First-principles data

lanthanum yttriate (space group P3m1, no. 156) was studied in MACE-MPA-0 (machine-learned potential), where its cell volume equals 76.42 Å³ and its number of atoms in the cell equals 5.

Within r2SCAN meta-GGA, Cs3Au2 (space group Pnma, no. 62) is found to have a cell volume of 971.0 Å³ and a number of formula units Z of 4.